Rb3TlU2Te6 (C2/m) / r2SCAN+rVV10 / ⟨q_Bader⟩(Rb): 0.78 e / ⟨q_Bader⟩(Tl): 0.43 e / ⟨q_Bader⟩(U): 1.79 e / ⟨q_Bader⟩(Te): -1.06 e
Li4Ba3Si2N6 (C2/m) / DFT (r2SCAN) / ⟨q_Bader⟩(Li): 0.87 e / ⟨q_Bader⟩(Ba): 1.35 e / ⟨q_Bader⟩(Si): 3.05 e / ⟨q_Bader⟩(N): -2.27 e